First-principles data

At the DFT-r2SCAN level, Ru₂MoV in P4/mmm shows a Bader volume averaged over V sites of 8.6 Å^3, a Bader volume averaged over Mo sites of 14.5 Å^3 and a Bader volume averaged over Ru sites of 16.5 Å^3.